Calculations on NiCuSrF6 (C2, No. 5) with r²SCAN+U (remark: has imaginary modes) yield a frequency of the most unstable phonon mode of -22 cm-1, an ω_max of 516 cm-1 and a zone-center wavenumber ν_LO of the highest longitudinal mode of 516 cm-1.
With r²SCAN, we obtain for a random solid solution of CaMo0.5Se0.5O4 (I41/a, No. 88) a volume of 13 Å3/atom.
With HSE06, we obtain for a (001) slab of indium(I) tetrafluoroborate (InBF4) (Pnma, No. 62) (F termination above F and In, from the bulk band edges) a surface electron affinity χ of 2.1 eV.
Calculations on a two-dimensional (2D) nanosheet of InLuI6 (C2, No. 5) (1 ML) with rev-vdW-DF2 yield a surface electron affinity χ of 4.8 eV.
With r²SCAN, we obtain for Zn2AgCu (I-4m2, No. 119) a real part ε_1 of the complex permittivity for 633 nm light of -15 and an imaginary part of the dielectric constant at a wavelength of 633 nm of 13.
Calculations on ZrNiTeO6 (P-31c, No. 163) (evaluated at temperature T = 600 K) with r²SCAN+U yield a wavenumber below which vibrational modes carry 50% of the heat current of 65 cm-1 and a wavenumber below which vibrational modes carry 90% of the heat current of 288 cm-1.
With HSE06 + spin-orbit coupling, we obtain for electrons in MgTiN2 (R-3m) a Seebeck coefficient (1e+18 cm⁻³ doping, 300 K) of -516 uV/K, a Seebeck coefficient (1e+19 cm⁻³ doping, 300 K) of -320 uV/K, a Seebeck coefficient (1e+20 cm⁻³ doping, 300 K) of -141 uV/K and a Seebeck coefficient (1e+21 cm⁻³ doping, 300 K) of -38 uV/K.
Calculations on AlNb2C MAX phase with r²SCAN (remark: without LO-TO splitting) yield a highest optical phonon frequency at Γ of 633 cm-1.